First-principles data

Task: estimate the r2SCAN result for LaPd$_4$Te$_2$ (space group P4$_2$/mnm).
Answer: cell volume per atom 20.3 A^3/atom

Task: estimate the r2SCAN+rVV10 result for Sr$_2$RhPdBi$_4$ (space group Amm2).
Answer: Rh 4d orbital occupancy per atom 8.6, rhodium 4d band centre (filled states only, Fermi level at zero) -2.34 eV, Pd 4d orbital occupancy per atom 9.4, palladium 4d band centre (filled states only, Fermi level at zero) -3.23 eV, Bi 6s orbital occupancy per atom 1.8 and bismuth 6s band centre (filled states only, Fermi level at zero) -11.25 eV

Task: estimate the r2SCAN+U+rVV10 shifted to the HSE06 gap result for α-molybdenum trichloride.
Answer: threshold energy for direct absorption of 1 per micrometer 3.74 eV, theoretical blueshift of the absorption onset from the bandgap 0.17 eV, threshold energy for direct absorption of 10 per micrometer 3.86 eV, α$_{direct}$ at λ = 589 nm 0.00 per μm and maximum theoretical PV efficiency for a 0.5-micrometer-thick absorber (direct absorption only) 0.5 %

Task: estimate the r2SCAN result for Ni$_8$Te (space group I4/mmm).
Answer: nearest-neighbour spacing d(Ni–Ni) 2.41 Å and distance between the nearest nickel and tellurium atoms 2.58 Å

Task: estimate the PET-MAD-S 1.6 (machine-learned potential) result for LaCO3F (space group P-62m) (+1.2% shear strain between [0001] and [11-20]).
Answer: strain energy per atom 0.168 meV per atom and τ$_{shear}$ 0.405 GPa

Q: What does r2SCAN give for Cd$_2$ZnO$_3$ (space group Imm2)?
A: The net magnetization is 0.00 μB/atom.

Task: estimate the r2SCAN result for a (110) slab of Ba$_2$Ir$_3$O$_9$ (space group I23).
Answer: γ$_{surf}$ 1.07 J m⁻²

Q: What does r2SCAN give for HoAuSn (space group F-43m)?
A: The heat of formation is -0.97 eV atom⁻¹.

Q: What does r2SCAN give for TiIrP (space group Pnma)?
A: The Ti 3d orbital occupancy per atom is 3.0, the titanium 3d band centre (filled states only, Fermi level at zero) is -2.48 eV, the Ir 5d orbital occupancy per atom is 7.9, the iridium 5d band centre (filled states only, Fermi level at zero) is -4.06 eV, the P 3p orbital occupancy per atom is 3.7 and the phosphorus 3p band centre (filled states only, Fermi level at zero) is -5.88 eV.

Q: What does MACE-MPA-0 (machine-learned potential) give for TaMoCo5Ni (space group P4/mmm)?
A: The heat of formation is -0.14 eV atom⁻¹.

Q: What does PBEsol give for ZrSi$_5$C$_6$ (space group R3)?
A: The theoretical minimum direct band gap is 1.776 eV.

Task: estimate the r2SCAN result for LiSmO2 (space group P21/c) (remark: without LO-TO splitting).
Answer: highest phonon wavenumber at q = 0 (without LO–TO splitting) 603 cm^-1

Q: What does r2SCAN with HSE06 band edges give for the amorphous zirconia/Ti$_3$Ir interface (remark: a learned potential made the glass; doubtful)?
A: The Φ$_{Bp}$ is 4.20 eV.

Q: What does r2SCAN give for Sc$_4$SnCSb (space group Cmcm)?
A: The Sc 3d orbital occupancy per atom is 1.8, the scandium 3d band centre (filled states only, Fermi level at zero) is -2.58 eV, the Sn 5s orbital occupancy per atom is 1.5, the tin 5s band centre (filled states only, Fermi level at zero) is -7.89 eV, the Sn 5p orbital occupancy per atom is 3.5 and the tin 5p band centre (filled states only, Fermi level at zero) is -2.33 eV.

Q: What does r2SCAN+DMFT at 600 K with a fixed double counting, paramagnetic give for C14 NbMn$_2$ (double counting: fixed, kelvin: 600)?
A: The DMFT-calculated electronic gap of the paramagnet is 0.0 eV.

Task: estimate the r2SCAN result for a (110) slab of CsCl-type GdAl.
Answer: γ$_{surf}$ 1.20 J m⁻²